crystal; symmetry; system; theory; result
orthorhombic V-Cr compound V3Cr5; Cmmm, no. 65; -; DFT-r2SCAN; calculated Eg 0.00 eV
MgCd3Se4; P-43m; holes; HSE06 + spin-orbit coupling; "maximum S²σ/τ at room temperature 7.7 ×10¹⁰ W/(m K² s); maximum S²σ/τ at 600 K 26 ×10¹⁰ W/(m K² s); maximum S²σ/τ at 900 K 51 ×10¹⁰ W/(m K² s)"
rhombohedral CaGa2As2 (calcium gallium arsenide); R-3m, no. 166; interstitial H atom; DD-RSH-CAM; "acceptor level (0/-1) above Ev 0.00 eV; acceptor level (0/-1) below Ec 0.38 eV"
orthorhombic Ti-Co-Ni compound Ti5Co6Ni; Immm, no. 71; -; r2SCAN + spin-orbit coupling; orbital magnetic moment of nickel with spins along the b axis 0.060 μB
cubic InP(110)/tetragonal AgGaSe2(101) junction; -; -; r2SCAN+rVV10; "work of separation (WoS) 0.64 J/m²; minimum distance across the interface d_min 2.30 Å; interfacial dipole -0.33 eV"
monoclinic Ti8Sn2Te (titanium tin telluride); C2/m, no. 12; -; DFT-r2SCAN; "NN Ti–Ti separation 2.71 Å; first-neighbor distance r(Ti–Te) 2.76 Å; first-neighbor distance r(Ti–Sn) 2.86 Å"
MnFeCo2; P4/mmm; -; DFT-r2SCAN; "mass per unit volume 8.27 g/cm³; formation energy with respect to competing phases 15 meV/atom; E_coh per atom 4.54 eV atom⁻¹; DOS at EF 0.32 per eV per atom"
orthorhombic Ho-Ni-Pb compound Ho2Ni2Pb; Cmmm, no. 65; -; DFT-r2SCAN; "Drude plasma frequency in the a direction 5.3 eV; plasma frequency along the b axis 2.6 eV; c-axis plasma frequency 5.6 eV"